DFT results

Compound; Symmetry; Theory; Cell volume V (Z = 4) [Å³]
GeSe; F-43m; PET-OMAD-S (machine-learned potential); 239.3